Simulation summary

| crystal | symmetry | method | result |
|---|---|---|---|
| VNbSrKO6 | Fddd | r2SCAN | volume of the conventional unit cell (Z = 16) 1931 Å³ |
| ordered Ba0.5Sr0.5FeO3 | Fm-3m | r2SCAN | volume of the conventional unit cell (40 atoms) 470.0 Å³ |
| Cu3Co6Nb2Ta | Immm | vdW-DF3-opt1 | volume of the conventional unit cell (Z = 2) 289.2 Å³; volume per atom 12.05 Å³ |
| LiYO2 | P6_3/mmc | AM05 | volume of the conventional unit cell 120.6 Å³; number of atoms in the cell 8; volume per atom 15.07 Å³ |
| Nb2Ti | Cmcm | HSE06 | volume of the conventional unit cell (Z = 4) 210.2 Å³ |
| W3NiB4 | Cm | r2SCAN+rVV10 | volume of the conventional unit cell (Z = 2) 159.0 Å³ |
| Sb2Te3 (antimony telluride) | R-3m | CHGNet 0.3.0+D3(BJ) (machine-learned potential) | volume of the conventional unit cell (hexagonal axes, Z = 3) 474.2 Å³ |
| TlBi2O4F | C2/m | BEEF-vdW | volume of the conventional unit cell (Z = 2) 248.2 Å³; volume per atom 15.51 Å³ |
| AlYS3 | Pnma | r2SCAN+rVV10 | volume of the conventional unit cell (Z = 4) 380.8 Å³; volume per atom 19.04 Å³ |
| VAl2CuN4 | I-42m | r2SCAN | volume of the conventional unit cell 170.6 Å³; number of atoms in the cell 16 |
| CaAuP | P-6m2 | PET-OMat-S (machine-learned potential) | volume of the conventional unit cell 191.2 Å³; number of atoms in the cell 9 |
| GaFe6Y12 | Im-3 | r2SCAN | volume of the conventional unit cell 935.9 Å³; number of atoms in the cell 38; volume per atom 24.63 Å³ |
| SnLi2MgS4 | P-42m | PBEsol | volume of the conventional unit cell 173.9 Å³; number of atoms in the cell 8 |
| KTaF6 | R-3m | PET-MAD-S 1.6 (machine-learned potential) | volume of the conventional unit cell (hexagonal axes) 396.2 Å³; number of formula units Z 3 |
| PtNiF6 | R-3 | PBEsol | volume of the conventional unit cell (hexagonal axes) 286.0 Å³; number of atoms in the cell 24; volume per atom 11.92 Å³ |
| VSb (vanadium antimonide) | Cmcm | r2SCAN+rVV10 | volume of the conventional unit cell (8 atoms) 166.0 Å³ |
| C2H10N2Nd2O16S4 | P-1 | r2SCAN+rVV10 | volume of the conventional unit cell (Z = 1) 368.3 Å³; volume per atom 10.23 Å³ |
| Ba2Ir2SbAs | Pmc21 | r2SCAN | volume of the conventional unit cell 324.2 Å³; number of formula units Z 2 |
| Mn2ScLa3O8 | P4mm | PBE+U | volume of the conventional unit cell (14 atoms) 199.9 Å³; volume per atom 14.28 Å³ |
| Cd2RbCsSbAs | P4mm | PET-OMAD-S (machine-learned potential) | volume of the conventional unit cell 191.7 Å³; number of formula units Z 1 |
| Mn5Fe | Cmmm | r2SCAN | volume of the conventional unit cell 161.3 Å³; number of formula units Z 2; volume per atom 13.44 Å³ |
| Ru2PtNi | P3m1 | SCAN | volume of the conventional unit cell 52.40 Å³; number of formula units Z 1 |
| ordered In0.2Ga0.8P0.2Sb0.8 | R3m | HSEsol | volume of the conventional unit cell (hexagonal axes) 825.5 Å³; number of atoms in the cell 30 |
| In3Pd4Sb5 | P-43m | r2SCAN | volume of the conventional unit cell 275.6 Å³; number of atoms in the cell 12; volume per atom 22.97 Å³ |
| Zn3PbCd6S2Te8 | P1 | HSE06 | volume of the conventional unit cell 640.4 Å³; number of formula units Z 1 |
| MoZr | Pm-3m | optB88-vdW | volume of the conventional unit cell (2 atoms) 37.09 Å³; volume per atom 18.54 Å³ |
| MgZrSe2 | P63/mmc | MACE-MPA-0+D3(BJ) (machine-learned potential) | volume of the conventional unit cell (8 atoms) 158.4 Å³; volume per atom 19.80 Å³ |
| Rb3CsI2Br2 | I4/mmm | PBE | volume of the conventional unit cell 809.1 Å³; number of formula units Z 2; volume per atom 50.57 Å³ |
| Yb2BaO4 | Pnma | r2SCAN | volume of the conventional unit cell 419.2 Å³; number of atoms in the cell 28 |
| Ni4ScSi | Cmmm | r2SCAN | volume of the conventional unit cell (Z = 2) 150.0 Å³; volume per atom 12.50 Å³ |
| ordered Bi2Te2.5S0.5 | R-3m | HSE06+D3 | volume of the conventional unit cell (hexagonal axes) 926.7 Å³; number of atoms in the cell 30 |
| Al2Ga3InP6 | P3m1 | revPBE+D3(BJ) | volume of the conventional unit cell (Z = 1) 248.7 Å³ |